{"compound": "TaPd12In3", "space_group": "P4/mmm", "method": "DFT-r2SCAN", "volume [Å³/atom]": 15.8}